SrAg(CO3)2 [C2/c] by r²SCAN → field gradient Vzz (Ag) 3.82 ×10²¹ V/m², field gradient's asymmetry (Ag) 0.72, field gradient Vzz (Sr) -6.47 ×10²¹ V/m², field gradient's asymmetry (Sr) 0.63, quadrupole coupling size (Sr) 47.8 MHz, highest NQR line (Sr) 7.70 MHz
ScSeI [#59] by r²SCAN+rVV10 → field gradient Vzz (Sc) 0.58 ×10²¹ V/m², field gradient's asymmetry (Sc) 0.09, quadrupole coupling size (Sc) 3.07 MHz, highest NQR line (Sc) 0.657 MHz, field gradient Vzz (Se) 2.28 ×10²¹ V/m², field gradient's asymmetry (Se) 0.40
Y6Ge2SbTe3 [#12] by r²SCAN+rVV10 → field gradient Vzz (Ge) 0.99 ×10²¹ V/m², field gradient's asymmetry (Ge) 0.32, quadrupole coupling size (Ge) 4.69 MHz, highest NQR line (Ge) 0.776 MHz, field gradient Vzz (Sb) 1.67 ×10²¹ V/m², field gradient's asymmetry (Sb) 0.56
PdBi2O4 [#108] by r²SCAN → field gradient Vzz (Bi) -40.9 ×10²¹ V/m², field gradient's asymmetry (Bi) 0.54, quadrupole coupling size (Bi) 417 MHz, highest NQR line (Bi) 67.9 MHz, field gradient Vzz (O) -7.16 ×10²¹ V/m², field gradient's asymmetry (O) 0.26
MnTi10Sb5 [#97] by r²SCAN → field gradient Vzz (Mn) 2.83 ×10²¹ V/m², field gradient's asymmetry (Mn) 0.00, quadrupole coupling size (Mn) 22.6 MHz, highest NQR line (Mn) 6.78 MHz
Gd6FeBi2 [P-62m] by r²SCAN+rVV10 → field gradient Vzz (Fe) -2.92 ×10²¹ V/m², field gradient's asymmetry (Fe) 0.00, field gradient Vzz (Bi) -6.14 ×10²¹ V/m², field gradient's asymmetry (Bi) 0.00, quadrupole coupling size (Bi) 62.7 MHz, highest NQR line (Bi) 10.4 MHz
HfZrAuC [R3m] by r²SCAN → field gradient Vzz (Hf) 5.71 ×10²¹ V/m², field gradient's asymmetry (Hf) 0.00, quadrupole coupling size (Hf) 465 MHz, highest NQR line (Hf) 99.7 MHz, field gradient's asymmetry (Zr) 0.00
C28H28N2NiO2S4 [P-1] by r²SCAN+rVV10 → field gradient Vzz (N) -6.79 ×10²¹ V/m², field gradient's asymmetry (N) 0.26, quadrupole coupling size (N) 3.35 MHz, highest NQR line (N) 2.74 MHz, field gradient Vzz (Ni) -2.63 ×10²¹ V/m², field gradient's asymmetry (Ni) 0.47